Simulation summary

| formula | symmetry | case | functional | remark | result |
|---|---|---|---|---|---|
| Cs₄CdF₆ | R-3c | - | DFT (r2SCAN) | - | E_above_hull 10 meV per atom; energy of cohesion 3.62 eV per atom; mass density 4.90 g cm⁻³ |
| Li₂CuAs | F-43m | - | DFT (r2SCAN) | - | mass density 4.84 g cm⁻³; decomposition energy ΔEd (compound minus competing phases) 48 meV per atom; energy of cohesion 3.02 eV per atom |
| LiCaGdSe3 | C2/m | - | DFT (r2SCAN) | - | avg. Bader charge (Li) 0.89 e; avg. Bader charge (Ca) 1.53 e; avg. Bader charge (Gd) 1.85 e; avg. Bader charge (Se) -1.43 e |
| NiAsF | P2₁ | - | DFT (r2SCAN) | - | elastic constant C44 62.4 GPa; elastic constant C55 34.2 GPa; elastic constant C66 52.7 GPa; elastic constant C15 -0.1 GPa; elastic constant C25 -3.8 GPa; elastic constant C35 -1.6 GPa |
| TaMo2 | Fd-3m | - | PET-MAD-S 1.6 (machine-learned potential) | - | volume per atom 16.5 Å^3/atom |
| Cs₂Cu₂PdBr₆ | C2/m | - | r²SCAN+rVV10 | - | electron band mass 2.40 mₑ |
| HfOsWSe6 | P1 | - | HSE06+D3 | - | E_f -0.76 eV per atom |
| dibarium germanate (Ba₂GeO₄) | Pnma | - | DFT (r2SCAN) | - | total (electronic + ionic) dielectric constant 10.7 |
| film of orthorhombic Mo₂C(010) on tetragonal BaO₂(110) | - | - | r²SCAN+rVV10 with HSE06 band edges | this method failed a lab check: a barrier's change between two metals on one substrate | electron Schottky barrier 0.778 eV; hole Schottky barrier 3.08 eV |
| Zr₂B | R3m | - | hybrid DFT (HSE06) | doubtful: it includes the strain energy of another functional's geometry | E_f -0.52 eV per atom |
| Mn₅Co₆Si | Immm | - | DFT (r2SCAN) | - | manganese 3d density of states at the Fermi energy per eV per manganese atom 0.51; cobalt 3d density of states at the Fermi energy per eV per cobalt atom 0.46; silicon 3p density of states at the Fermi energy per eV per silicon atom 0.10 |
| MnIr₂Al | Fm-3m | in the MnCo₂Al lattice | vdW-DF2 | - | lowest zone-center optical phonon frequency (negative if imaginary) 203.3 1/cm |